First-principles data

According to r²SCAN+rVV10, ScTiNi4Al2 (space group P4/mmm) has an enthalpy of formation of -0.64 eV per atom.
At the r2SCAN level, the (001) surface of Be2SnSiAs4 (space group I-4) (ending in half a plane of BeSn over 2 As) shows an averaged surface energy E_surf of 1.04 J/m², an E_CBM − ESS (lowest unoccupied surface state) of 0.50 eV and an average tensile surface stress (τ11 + τ22)/2 of 1.6 N/m.
At the PBE0+SOC level, Li2TiSe3 (space group Imm2) shows a calculated VBM–CBM gap of 3.09 eV.
At the r²SCAN+rVV10 level, a film of cubic ScSb(100) on tetragonal TiSb₂(110) shows a work of separation of 1.03 J/m², a minimum interfacial distance of 2.81 angstrom and a V_CPD of -0.493 eV.
According to r2SCAN, In on the Sn site (In_{Sn}) (site 2 of 2) in AgSn₂As₃ (space group Cc) (substituted fraction x = 1/12) has an energy of substitution of -0.26 eV.
At the r²SCAN+rVV10 level, a film of face-centered cubic Pt(100) on cubic BaZrO₃(100), coincidence cell 2 (remark: this method failed a lab check: work of separation) shows a work of separation of 1.65 J/m².
According to r²SCAN + SOC, MnFe₂Zn₆ (space group C2/m) has a μ₀M_spin of 0.83 T.
According to PET-OMAD-S (machine-learned potential), NbWGe₂Si₂ (space group C2/m) (remark: without LO-TO splitting) has a top zone-centre optical mode of 344 1/cm.
At the r2SCAN level, Al2GeO4 (space group Ama2) (remark: signs depend on the cell's orientation) shows a d33 coefficient for second-harmonic generation of -2.55 pm/V, a d31 coefficient for second-harmonic generation of -0.58 pm/V and a d32 coefficient for second-harmonic generation of -0.51 pm/V.
At the r²SCAN+rVV10 shifted to the HSE06 gap level, RbBiCuCl₆ (space group C2) shows a refractive index (589 nm, 33° from c) of 1.80, a refractive index along the b axis at 589 nm of 1.92 and an index of refraction at 589 nm along a principal axis tilted 39° from a of 1.92.
At the PET-MAD-S 1.6 (machine-learned potential) level, BaLaCu2Sb2 (space group P-3m1) shows an atomic volume of 26.8 A^3/atom.
At the r²SCAN+rVV10 level, BaAgScSe₃ (space group P2₁/m) shows a density of states effective mass for electrons of 0.71 mₑ, a Nc at 300 K of 1.5e+19 per cm³, a ΔE to next CB of 0.26 eV, a hole eff. mass of 0.61 mₑ, a density of states effective mass of holes of 0.76 mₑ and an effective DOS Nv (T = 300 K) of 1.7e+19 per cm³.
According to r2SCAN, Mg₃ZnGa₄ (space group C2/m) has an ε″ (interband, 0.5 eV) of 103, an ε″ (interband, 0.75 eV) of 61, an ε″ (interband, 1 eV) of 48, an ε″ (interband, 1.25 eV) of 38, an ε″ (interband, 1.5 eV) of 35 and an ε″ (interband, 2 eV) of 33.
According to r2SCAN, LaPd₅Al₂ (space group I4/mmm) has a nearest-neighbour bond length d(Pd–Al) of 2.56 angstrom and a nearest-neighbour bond length d(La–Pd) of 2.96 angstrom.
According to the RPA on formation and cohesion (on r²SCAN's orbitals), Ba₄P₂O (space group I4/mmm) has a cohesive energy in the random-phase approximation of 3.99 eV per atom and a RPA formation energy of -1.65 eV per atom.
At the PBEsol+D3 level, MgCdTe2 (space group Amm2) (+2% uniaxial strain along [010]) shows a calculated smallest valence-to-conduction band gap at the same k-point of 1.311 eV.